HgPbSeTe (#156) by WC -> unit cell volume (Z = 1) 141.5 Å³
BiCaO3 (#148) by DFT-HSE06 -> unit cell volume (hexagonal axes) 448.9 Å³, number of atoms in the cell 30
YLuHgO2 (I4mm) by optPBE-vdW -> unit cell volume (Z = 2) 184.0 Å³
fergusonite NbLaO4 by DFT-r2SCAN (remark: doubtful) -> unit cell volume 338.9 Å³, number of atoms in the cell 24
InAl3Se6 (Cm) by DFT-r2SCAN -> unit cell volume 475.0 Å³, number of formula units Z 2, volume per atom 23.75 Å³
PbZnCdO4 (#10) by MACE-MPA-0 (machine-learned potential) -> unit cell volume (14 atoms) 187.2 Å³
BiP (#187) by DFT-PBEsol -> unit cell volume 48.37 Å³, number of formula units Z 1
CdK2O2 (#139) by DFT-HSE06 -> unit cell volume 219.3 Å³, number of atoms in the cell 10
chalcopyrite SnCdAs2 by MACE-MPA-0+D3(BJ) (machine-learned potential) -> unit cell volume (Z = 4) 452.0 Å³
ordered GaP0.375As0.25Sb0.375 (#6) by DFT-PBE -> unit cell volume 397.0 Å³, number of atoms in the cell 16, volume per atom 24.81 Å³
Ge3SiO8 (#65) by SevenNet-0 (machine-learned potential) -> unit cell volume 222.9 Å³, number of formula units Z 2
beta-Sn3N4 by DFT-r2SCAN -> unit cell volume 233.6 Å³, number of formula units Z 2